Ag₁₆BiAl₇B₈Se₃₂ [P-4, No. 81], element: Bi | a learned potential, harmonic, on a structure that the potential relaxed and DFT didn't | minimum optical mode frequency at Γ from a machine-learning force field (MLFF, imaginary modes negative) -2 1/cm | highest Γ-point phonon frequency without LO-TO splitting (machine-learning potential) 603 1/cm | lowest cell-doubling zone-boundary phonon frequency (MLIP, imaginary modes shown as negative) -10 1/cm | largest imaginary phonon frequency from a machine-learning potential (given as negative, 0 if none) -10 1/cm | MLIP maximum phonon frequency 603 1/cm
B2SeS2 [C2/c] | PET-MAD, harmonic, on a structure that the potential relaxed and DFT didn't | minimum optical mode frequency at Γ from a machine-learning force field (MLFF, imaginary modes negative) 27 1/cm | highest Γ-point phonon frequency without LO-TO splitting (machine-learning potential) 806 1/cm | lowest cell-doubling zone-boundary phonon frequency (MLIP, imaginary modes shown as negative) 19 1/cm | largest imaginary phonon frequency from a machine-learning potential (given as negative, 0 if none) 0 1/cm | MLIP maximum phonon frequency 806 1/cm | ⟨ω_ph⟩ (ML potential) 404 1/cm